Calculated properties

C₈H₆CaO₅ in #14 by HSE06 => calculated E_g (monolayer) 5.00 eV
ZnGeF₄ in #2 by HSE06 => calculated E_g (monolayer) 6.32 eV
ScPSe₂S₂ in #2 by HSE06 => calculated E_g (monolayer) 2.53 eV
LuCl₃ in #148 by HSE06 => calculated E_g (monolayer) 6.70 eV
NbSe₂ in #187 by HSE06 => calculated E_g (monolayer) 0.50 eV
WS₂ in #194 by r2SCAN+rVV10 => calculated E_g (monolayer) 1.96 eV, calculated energy gap of an isolated layer including spin–orbit effects 1.70 eV
Y₂O₂IBr in #99 by HSE06 => calculated E_g (monolayer) 4.55 eV
WTe₃ in #14 by HSE06 => calculated E_g (monolayer) 0.32 eV